{"compound": "Hg2NaO4Os", "space_group": "I-4m2", "system": "189Os Mössbauer spectrum", "method": "r2SCAN+rVV10", "Os Mössbauer isomer shift with respect to the ¹⁸⁹Ir source [mm/s]": -2.53}
{"compound": "C12H8Cl2N2O2Os", "space_group": "Pc", "system": "189Os Mössbauer spectrum", "method": "r2SCAN+rVV10", "Os Mössbauer isomer shift with respect to the ¹⁸⁹Ir source [mm/s]": 0.23}
{"compound": "F8OsRb2", "space_group": "Imm2", "system": "189Os Mössbauer spectrum", "method": "DFT-r2SCAN", "Os Mössbauer isomer shift with respect to the ¹⁸⁹Ir source [mm/s]": -0.13}